formula	symmetry	system	functional	remark	result
MnFeB2	Pmn21	-	r²SCAN	-	Bader partial charge averaged over Mn sites 0.73 e; Bader partial charge averaged over Fe sites 0.53 e; Bader partial charge averaged over B sites -0.63 e
ScZr<sub>2</sub>Ni<sub>9</sub>	R-3m	-	r²SCAN	-	resistivity–mean free path product along the worst axis 18.4 ×10⁻¹⁶ Ω m²; current spin polarisation P -2 %
Sn<sub>2</sub>O(C<sub>4</sub>O<sub>4</sub>)·H<sub>2</sub>O	C2/m	-	r²SCAN and r²SCAN+rVV10	-	high-frequency dielectric constant ε<sub>∞</sub> 4.18; ionic dielectric constant ε<sub>ion</sub> 10.7; refractive index (RI) 2.05; Δn 0.336; reflectivity below the band gap 0.118; α<sub>el</sub> 21.1 Å³ per formula unit
YRhIrGe<sub>2</sub>	I-4m2	-	r²SCAN	-	imaginary part of the dielectric constant due to interband transitions at 3 eV 11; imaginary part of the dielectric constant due to interband transitions at 5 eV 8.5
Ba<sub>2</sub>V<sub>2</sub>O<sub>7</sub>	P-1	-	r²SCAN	-	r.m.s. amplitude of vibration of barium parallel to the a axis at 298 K 0.107 Å; b-axis RMS displacement of Ba at 298 K 0.113 Å; 298 K rms displacement ⟨u_c²⟩^(1/2) of barium atoms 0.097 Å; r.m.s. amplitude of vibration of vanadium parallel to the a axis at 298 K 0.095 Å; b-axis RMS displacement of V at 298 K 0.093 Å; 298 K rms displacement ⟨u_c²⟩^(1/2) of vanadium atoms 0.087 Å
LaNi<sub>2</sub>Sn	Pmma	-	r²SCAN	-	computed E<sub>g</sub> 0.00 eV
FeRhAl<sub>2</sub>	P4/mmm	-	r²SCAN	-	EFG V<sub>zz</sub> (Fe) 2.20 ×10²¹ V/m²; iron electric field gradient (EFG) asymmetry parameter 0.00; EFG V<sub>zz</sub> (Rh) -4.00 ×10²¹ V/m²; rhodium electric field gradient (EFG) asymmetry parameter 0.00; EFG V<sub>zz</sub> (Al) -0.35 ×10²¹ V/m²; aluminum electric field gradient (EFG) asymmetry parameter 0.75
Sr<sub>2</sub>LaSbO<sub>6</sub>	P2<sub>1</sub>/c	-	r²SCAN	-	r.m.s. amplitude of vibration of strontium parallel to the a axis at 298 K 0.091 Å; b-axis RMS displacement of Sr at 298 K 0.088 Å; 298 K rms displacement ⟨u_c²⟩^(1/2) of strontium atoms 0.092 Å; r.m.s. amplitude of vibration of lanthanum parallel to the a axis at 298 K 0.073 Å; b-axis RMS displacement of La at 298 K 0.070 Å; 298 K rms displacement ⟨u_c²⟩^(1/2) of lanthanum atoms 0.075 Å
Lu3GaSe2	Immm	-	r²SCAN	-	minimum lutetium–gallium bond distance d<sub>min</sub> 2.79 Å; minimum lutetium–selenium bond distance d<sub>min</sub> 2.84 Å
LiMnNpS<sub>4</sub>	C2/c	-	r²SCAN	-	μ<sub>0M</sub> 0.53 T
AgIn<sub>2</sub>Sn	P4/mmm	-	r²SCAN	-	plasma energy ħω_p 8.50 eV; rms Fermi velocity ⟨v_F²⟩^(1/2) 13.1 ×10⁵ m/s; ρλ 9.37 ×10⁻¹⁶ Ω m²; min. plasma freq. 7.89 eV; largest intraband plasma frequency 8.80 eV; ρ<sub>0λ</sub> along the best axis 8.94 ×10⁻¹⁶ Ω m²
BaPuO<sub>2</sub>(TeO<sub>3</sub>)<sub>2</sub>	C2/m	-	r²SCAN+rVV10	-	EFG V<sub>zz</sub> (Ba) 14.5 ×10²¹ V/m²; barium electric field gradient (EFG) asymmetry parameter 0.82; Ba NQCC (absolute value) 83.0 MHz; maximum barium nuclear quadrupole resonance (NQR) frequency 45.9 MHz; EFG V<sub>zz</sub> (Te) -49.0 ×10²¹ V/m²; tellurium electric field gradient (EFG) asymmetry parameter 0.32
Fe3Co4	R-3	-	r²SCAN	-	mass density 8.43 g/cm3; energy above the convex hull of competing phases 12 meV/atom; crystal binding energy relative to isolated atoms 4.88 eV atom⁻¹; density of states at the Fermi energy 0.60 per eV per atom
Hf<sub>3</sub>Ru<sub>3</sub>GeAs<sub>2</sub>	P-62m	-	r²SCAN	-	real part of the dielectric function at 633 nm 15; ε″(633 nm) 25
KYGeCl<sub>6</sub>	P-31c	-	r²SCAN+rVV10	-	energy above the hull (EAH) 41 meV/atom; crystal binding energy relative to isolated atoms 3.94 eV atom⁻¹; mass density 2.56 g/cm3
Na2ZnGeO4	Pc	-	r²SCAN	-	largest linear electro-optic coefficient 0.87 pm/V; maximum electro-optic figure of merit n³r 4.26 pm/V; max. EO figure of merit n³r/ε<sub>r</sub> (ε<sub>r</sub> parallel to the field) 0.65 pm/V
CaY<sub>2</sub>Rh<sub>3</sub>	P4/mmm	-	r²SCAN	-	bulk modulus B<sub>0</sub> 96 GPa
Sr<sub>6</sub>ScAl(BO<sub>3</sub>)<sub>6</sub>	R-3	Li at the Sr position (Li<sub>Sr</sub>), growth conditions giving the lowest defect formation energy	r²SCAN with HSE06 band edges	further charges may be stable	ΔH<sub>f</sub> (E<sub>F</sub> = E<sub>VBM</sub> + E<sub>g</sub>/2) -0.01 eV
marcasite FeTe<sub>2</sub>	Pnnm	N at the Te position (N<sub>Te</sub>), growth conditions giving the lowest defect formation energy	r²SCAN with HSE06 band edges	-	ΔH<sub>f</sub> (E<sub>F</sub> = E<sub>VBM</sub> + E<sub>g</sub>/2) 4.27 eV
norsethite BaMg(CO<sub>3</sub>)<sub>2</sub>	R-3c	Mg-on-Ba antisite (Mg<sub>Ba</sub>)	r²SCAN with HSE06 band edges	further charges may be stable	zero-phonon line (ZPL) for electron capture at q = +1 5.20 eV; Franck–Condon shift for electron capture at charge +1 1.62 eV; mean phonon energy ħω for electron capture at q = +1 85 meV; classical barrier for electron capture by multiphonon emission at a center of charge +1 1.97 eV; peak photon energy emitted if electron capture by the +1 charge state is radiative 3.58 eV; photoluminescence linewidth at 300 K for recombination of a conduction-band electron with the defect in charge state +1 0.91 eV
Ca2CoTaO6	#11	-	r²SCAN+U	-	minimum cobalt–oxygen bond distance d<sub>min</sub> 1.96 Å; minimum tantalum–oxygen bond distance d<sub>min</sub> 1.97 Å; minimum calcium–oxygen bond distance d<sub>min</sub> 2.32 Å
Ta<sub>3</sub>B<sub>2</sub>	P4/mbm	-	r²SCAN	-	imaginary part of the dielectric constant due to interband transitions at 3 eV 17; imaginary part of the dielectric constant due to interband transitions at 5 eV 12
K<sub>2</sub>Mn<sub>2</sub>(P<sub>2</sub>O<sub>7</sub>)F<sub>2</sub>	Pbcn	-	r²SCAN+U shifted to the HSE06 gap	-	refractive index along the a axis at 589 nm 1.58; index of refraction along b at a wavelength of 589 nm 1.59; n<sub>c</sub>(589 nm) 1.59
MgFeF6	P-1	-	r²SCAN+U	-	ratio of bulk to shear moduli (K/G) 0.96; longitudinal acoustic velocity 4.52 km s⁻¹; shear wave velocity 2.99 km s⁻¹; average elastic wave velocity v<sub>m</sub> 3.27 km s⁻¹; Debye temperature 425 K; minimum lattice thermal conductivity 1.1 W/(m·K)